{"compound": "Sr2Pr3As4Br", "space_group": "#194", "system": "temperature: 300", "method": "Boltzmann equation in r2SCAN+rVV10", "mean fractional phonon linewidth ⟨Γ/ω⟩ at T = 300 K from vdW-corrected r²SCAN [%]": 0.9, "Wigner coherence term as a fraction of the total lattice thermal conductivity at 300 K (r2SCAN, Boltzmann transport) [%]": 4.39}